strontium mercury palladium antimonide (Sr2HgPd4Sb3) [P-4m2] by PBEsol → volume of the unit cell (Z = 1) 226.6 Å³, volume per atom 22.66 Å³
ordered Hg0.5Zn0.5Se [P3m1] by optB88-vdW → volume of the unit cell 323.1 Å³, number of atoms in the cell 12
rocksalt silver chloride [Fm-3m] by PBEsol+D3(BJ) → volume of the unit cell 157.4 Å³, number of atoms in the cell 8
indium gallium aluminum nitride (InGaAl2N4) [Pm] by PBE → volume of the unit cell 97.68 Å³, number of formula units Z 1
lithium manganese iron oxide (LiMnFeO3) [C2221] by r2SCAN → volume of the unit cell (24 atoms) 276.0 Å³
gallium-III by MACE-MPA-0 (machine-learned potential) → volume of the unit cell (2 atoms) 37.67 Å³
strontium copper fluoride (SrCuF4) [I4/mcm] by HSEsol → volume of the unit cell 331.4 Å³, number of atoms in the cell 24, volume per atom 13.81 Å³
intermetallic MnFeCo [I4mm] by MEAM (force field) → volume of the unit cell (6 atoms) 69.94 Å³, volume per atom 11.66 Å³
Ba3ZrHf2O9 [P-3m1] by r2SCAN → volume of the unit cell 220.1 Å³, number of formula units Z 1, volume per atom 14.67 Å³
Ca3Fe7Si6O24 [C2] by r²SCAN+U → volume of the unit cell 1693 Å³, number of formula units Z 4
calcite-type iron borate [R-3c] by r2SCAN → volume of the unit cell (hexagonal axes) 268.2 Å³, number of formula units Z 6
magnesium tin sulfide (MgSnS2) [P4/nmm] by r²SCAN+rVV10 → volume of the unit cell 207.7 Å³, number of formula units Z 2
Li2MnSn3O8 [R-3m] by r²SCAN+U → volume of the unit cell (hexagonal axes) 520.0 Å³, number of formula units Z 3, volume per atom 12.38 Å³
lanthanum palladium antimonide (LaPd2Sb2) [P4/nmm] by PBEsol → volume of the unit cell 222.8 Å³, number of atoms in the cell 10, volume per atom 22.28 Å³
barium yttrium lutetium oxide (Ba4Y3LuO10) [Cm] by PET-OMat-S (machine-learned potential) → volume of the unit cell (36 atoms) 678.6 Å³
zirconium selenide (ZrSe) [Cmcm] by PBEsol → volume of the unit cell 153.6 Å³, number of atoms in the cell 8, volume per atom 19.20 Å³
B5N4P [Imm2] by PET-MAD-S 1.6 (machine-learned potential) → volume of the unit cell 138.3 Å³, number of atoms in the cell 20
calcium iron phosphide (CaFe4P4) [P4/mmm] by r²SCAN+rVV10 → volume of the unit cell 138.6 Å³, number of atoms in the cell 9
BaCa3Ge8 [R32] by HISS → volume of the unit cell (hexagonal axes) 884.9 Å³, number of formula units Z 3
TiNH [F-43m] by MS2 → volume of the unit cell 101.5 Å³, number of formula units Z 4
HfW3S6Te2 [P3m1] by r²SCAN+D3(BJ) → volume of the unit cell 246.5 Å³, number of atoms in the cell 12
AgAt4In [I-4] by PBEsol → volume of the unit cell 509.1 Å³, number of formula units Z 2
lead germanide (PbGe) [P63mc] by PBEsol → volume of the unit cell (4 atoms) 125.8 Å³
Ge10PbTe6 [R-3m] by r²SCAN+rVV10 → volume of the unit cell (hexagonal axes) 1363 Å³, number of atoms in the cell 51, volume per atom 26.73 Å³
TiWSiGe [Pmm2] by PBEsol → volume of the unit cell 118.9 Å³, number of formula units Z 2
sodium thallium bromide (NaTl2Br3) [Immm] by r²SCAN+rVV10 → volume of the unit cell (12 atoms) 389.0 Å³
LiRh2Si2 [P4/mbm] by MACE-MPA-0 (machine-learned potential) → volume of the unit cell (10 atoms) 136.1 Å³, volume per atom 13.61 Å³
intermetallic Zr5Pd6Sn9 [P2221] by r2SCAN → volume of the unit cell 881.2 Å³, number of formula units Z 2
LuO6TeTi [P312] by MACE-MPA-0 (machine-learned potential) → volume of the unit cell (Z = 1) 113.9 Å³, volume per atom 12.65 Å³
GeO5Ru2 [P21/c] by r2SCAN → volume of the unit cell 659.8 Å³, number of atoms in the cell 64
MgCdZn2O4 [I-42m] by WC → volume of the unit cell 206.7 Å³, number of formula units Z 2, volume per atom 12.92 Å³
NO2Ta2 [C2] by r2SCAN → volume of the unit cell 929.6 Å³, number of atoms in the cell 80, volume per atom 11.62 Å³